{"formula": "Na2LiN9", "sg": "C2/m, #12", "xc": "vdW-DF2", "unit-cell volume [Å³]": 324.6, "number of formula units Z": 2}
{"formula": "ZrAl", "sg": "P63/mmc, #194", "xc": "r2SCAN", "unit-cell volume (40 atoms) [Å³]": 763.2, "volume per atom [Å³]": 19.08}
{"formula": "B2 VFe", "xc": "PBE", "unit-cell volume (2 atoms) [Å³]": 23.87}
{"formula": "KBa2V3O9", "sg": "P-3m1, #164", "xc": "PBE+U", "unit-cell volume [Å³]": 185.4, "number of atoms in the cell": 15}
{"formula": "Bi7Cd16ScSb8O48", "sg": "R3", "xc": "r²SCANh", "unit-cell volume (hexagonal axes) [Å³]": 3235, "number of atoms in the cell": 240}
{"formula": "BaCuO2", "sg": "Cmcm", "xc": "LDA", "unit-cell volume [Å³]": 251.6, "number of formula units Z": 4}
{"formula": "geikielite (MgTiO3)", "sg": "R-3", "xc": "MS0", "unit-cell volume (hexagonal axes, Z = 6) [Å³]": 308.0}
{"formula": "ScInN2", "sg": "R-3m, #166", "xc": "PW91", "unit-cell volume (hexagonal axes) [Å³]": 146.0, "number of atoms in the cell": 12}
{"formula": "YCoGa", "sg": "Pnma, #62", "xc": "r2SCAN", "unit-cell volume (12 atoms) [Å³]": 218.3}
{"formula": "baddeleyite-type TiO2", "sg": "P21/c", "xc": "r2SCAN", "unit-cell volume [Å³]": 116.1, "number of atoms in the cell": 12}
{"formula": "LiPd4O5", "sg": "P2/m, #10", "xc": "r2SCAN", "unit-cell volume [Å³]": 236.6, "number of atoms in the cell": 20}
{"formula": "Ti2Pt3", "sg": "C2/m, #12", "xc": "HSEsol", "unit-cell volume [Å³]": 148.9, "number of formula units Z": 2}